Calculated properties

Task: estimate the DFT-r2SCAN result for BaDy2O4 (space group Pnma) (at 300 K).
Answer: upper cut-off frequency enclosing 50% of the integrated spectral thermal conductivity κ(ω) for 100 nm grains 78 cm⁻¹ and upper cut-off frequency enclosing 90% of the integrated spectral thermal conductivity κ(ω) for 100 nm grains 147 cm⁻¹